Within r2SCAN, Ag₂PdSr₄ (C2/m) is found to have a heat of formation of -0.33 eV/atom.

NbCoO₄ (I4₁md) was studied in r2SCAN+rVV10, where its heat of formation equals -2.22 eV/atom.

Within r2SCAN, Sc6Si2C (Fm-3m) is found to have a heat of formation of -0.57 eV/atom.

Cu₆Ge (R-3m) was studied in r2SCAN, where its heat of formation equals 0.04 eV/atom.

Ga₃Au₂La₂ (C2/m) was studied in r2SCAN, where its heat of formation equals -0.73 eV/atom.

AuCu2GeTe4 (I-42m) was studied in PET-MAD-S 1.6 (machine-learned potential), where its heat of formation equals -0.11 eV/atom.

Within LDA, Cd4ZnS4Te (Imm2) (remark: doubtful: it includes the strain energy of another functional's geometry) is found to have a heat of formation of -0.60 eV/atom.

Pt3AgAu (Cm) (Cm order) was studied in LDA (remark: doubtful: it includes the strain energy of another functional's geometry), where its heat of formation equals 0.02 eV/atom.

Pt₂Te (P-3m1) was studied in r2SCAN+D4, where its heat of formation equals -0.10 eV/atom.

Within SCAN+rVV10, GaRbGeCl₆ (P312) is found to have a heat of formation of -1.39 eV/atom.

Within r2SCAN, Sn₄Au₃AgBa₂ (P-4m2) is found to have a heat of formation of -0.59 eV/atom.

Within r2SCAN, Ti(PO4)F (C2/c) is found to have a heat of formation of -2.95 eV/atom.

Within rev-vdW-DF2, LuY₆LaSi₈ (Cm) (remark: doubtful: it includes the strain energy of another functional's geometry) is found to have a heat of formation of -0.81 eV/atom.

Ta2Cr3Fe (R-3m) was studied in r2SCAN, where its heat of formation equals 0.04 eV/atom.

Within r2SCAN, YScO3 (Pnma) is found to have a heat of formation of -3.85 eV/atom.

Within r2SCAN, Pd₂Mg₂Sc (C2/m) is found to have a heat of formation of -0.62 eV/atom.

Hf2SnSSe5 (P3m1) was studied in GAM (remark: doubtful: it includes the strain energy of another functional's geometry), where its heat of formation equals -0.65 eV/atom.

HfThSr₂P₄ (P2/m) was studied in r2SCAN+rVV10, where its heat of formation equals -1.48 eV/atom.

Within PET-MAD-S 1.6 (machine-learned potential), ZnCdAt4 (I-4) (1 + 1 superlattice) is found to have a heat of formation of -0.72 eV/atom.

Mn₂ZnCs₃Cl₉ (R3m) was studied in r2SCAN+U+rVV10, where its heat of formation equals -1.91 eV/atom.

LaPt2Al2 (I4/mmm) was studied in r2SCAN, where its heat of formation equals -1.21 eV/atom.

Within MACE-MPA-0 (machine-learned potential), Ni₆W₂SiGe₃ (I4mm) is found to have a heat of formation of -0.09 eV/atom.

In the lab, Pb2O3 (P21/c) shows a formation enthalpy of -491.7 kJ/mol, or -1.019 eV/atom (298 K). Pb₂O₃ (Pnma) was studied in r2SCAN, where its heat of formation equals -1.05 eV/atom.

InTi₂C (R3m) was studied in SevenNet-l3i5 (machine-learned potential), where its heat of formation equals -0.71 eV/atom.

Within AM05, Sn₂GeTe₃Se (Cm) (remark: doubtful: it includes the strain energy of another functional's geometry) is found to have a heat of formation of -0.19 eV/atom.

Ni₃Ca₂ (R-3m) was studied in r2SCAN, where its heat of formation equals -0.09 eV/atom.

Within r2SCAN+rVV10, CdSr₂As₂ (Cmc2₁) is found to have a heat of formation of -1.15 eV/atom.

Within LAK, PbBaAs (P2₁/m) (remark: doubtful: it includes the strain energy of another functional's geometry) is found to have a heat of formation of -0.66 eV/atom.

Co₂CuSe₃ (R3m) (NM calculation) was studied in r2SCAN+rVV10, where its heat of formation equals -0.14 eV/atom.

Ag₆LaCa₅ (Cmmm) was studied in r2SCAN, where its heat of formation equals -0.28 eV/atom.

Within r2SCAN+rVV10, Ga₄BaTe₇ (Pmn2₁) is found to have a heat of formation of -0.68 eV/atom.

Ti₅BaO₁₁ (P2₁/c) was studied in r2SCAN+rVV10, where its heat of formation equals -3.43 eV/atom.